Simulation summary

| crystal | symmetry | theory | theoretical optical absorption onset relative to E_g [eV] | absorption threshold for vertical transitions at α = 10 μm⁻¹ [eV] | α_direct at λ = 589 nm [per μm] | maximum theoretical PV efficiency for a 0.5-micrometer-thick absorber (direct absorption only) [%] |
|---|---|---|---|---|---|---|
| Rb3BAsP | Cc | r2SCAN+rVV10 shifted to the HSE06 gap | 0.38 | 2.80 | 0.00 | 8.2 |